Computed values

Compound & Space group & Method & Remark & Result \\
\hline
MgRh$_2$Ga & Fm$\bar{3}$m, #225 & PBEsol & - & volume of the unit cell 220.2 Å³; number of formula units Z 4; volume per atom 13.76 Å³ \\
Sn3PbSe2Te2 & Fmm2 & rMS-RPBEl & - & volume of the unit cell 997.8 Å³; number of atoms in the cell 32 \\
black elemental phosphorus & - & rVV10 & - & volume of the unit cell 163.4 Å³; number of atoms in the cell 8 \\
La$_2$CaAl & P4mm, #99 & vdW-DF-C09 & - & volume of the unit cell 123.9 Å³; number of formula units Z 1; volume per atom 30.98 Å³ \\
Zn$_2$Ga$_3$Ge$_5$ & P$\bar{3}$m1, #164 & r2SCAN & - & volume of the unit cell 1636 Å³; number of formula units Z 8; volume per atom 20.45 Å³ \\
Zr$_6$C$_5$ & C2/m, #12 & r2SCAN & - & volume of the unit cell 315.7 Å³; number of formula units Z 2; volume per atom 14.35 Å³ \\
InGa$_3$SbAs$_3$ & Pmm2, #25 & HSE06 & doubtful: two programs disagree under PBEsol & volume of the unit cell 205.3 Å³; number of formula units Z 1 \\
CsFeO$_2$ & Pbcm, #57 & r²SCAN+U & - & volume of the unit cell (Z = 8) 600.3 Å³ \\